At the the RPA on the spins' coupling (on r2SCAN+U's orbitals) level, Rb2VO3 (Cmce, orthorhombic) shows a RPA energy gain of ferromagnetic over antiparallel alignment of -65 meV per magnetic atom and a RPA superexchange coupling across one anion of -32.7 meV. At the the RPA on the spins' coupling (on r2SCAN+U's orbitals) level, CrMoF6 (R-3, rhombohedral) shows a RPA energy gain of ferromagnetic over antiparallel alignment of -15 meV per magnetic atom and a RPA superexchange coupling across one anion of -2.5 meV.